Within r²SCAN+rVV10, C10H13AgO2S2 (space group P-1) is found to have an elastic constant C11 of 21.4 GPa, an elastic constant C12 of 8.0 GPa, an elastic constant C13 of 1.1 GPa, an elastic constant C22 of 15.6 GPa, an elastic constant C23 of 9.3 GPa and an elastic constant C33 of 26.6 GPa.
KHoW2O8 (space group C2/c) was studied in DFT-r2SCAN, where its elastic constant C46 equals -18.0 GPa.
Within r²SCAN+rVV10 and r²SCAN, zinc blende CdSe (space group F-43m) is found to have an elastic constant C11 of 64.7 GPa, an elastic constant C12 of 49.0 GPa and an elastic constant C44 of 21.6 GPa.
Ca2MoF8 (space group C2/m) was studied in r²SCAN+U, where its elastic constant C11 equals 74.9 GPa, its elastic constant C12 equals 33.2 GPa, its elastic constant C13 equals 30.6 GPa, its elastic constant C22 equals 145 GPa, its elastic constant C23 equals 16.1 GPa and its elastic constant C33 equals 43.3 GPa.